First-principles data

| compound | symmetry | functional | result |
|---|---|---|---|
| Tl5S2I | I4/mcm | r2SCAN+rVV10 | barycentre of the filled part of the I 5p band referenced to the valence band edge Ev -2.76 eV |
| BaSnS₂ | Pmn2₁ | r2SCAN+rVV10 | barycentre of the filled part of the S 3p band referenced to the valence band edge Ev -2.20 eV |
| Ba₂ZrSe₂S₂ | I4/mmm | r2SCAN+rVV10 | barycentre of the filled part of the S 3p band referenced to the valence band edge Ev -2.53 eV |
| CdInSbTe | R3m | r2SCAN+rVV10 | barycentre of the filled part of the Sb 5s band referenced to the valence band edge Ev -9.05 eV; Sb 5p orbital occupancy per atom 3.7; barycentre of the filled part of the Sb 5p band referenced to the valence band edge Ev -2.12 eV; Te 5s orbital occupancy per atom 1.8; barycentre of the filled part of the Te 5s band referenced to the valence band edge Ev -11.23 eV; Te 5p orbital occupancy per atom 4.9 |